Computed values

According to DFT-PBEsol, Li2CdGeSe2Te2 (Aem2, no. 39) has an energy per atom referenced to the Fmm2 atomic arrangement of 84.30 meV/atom.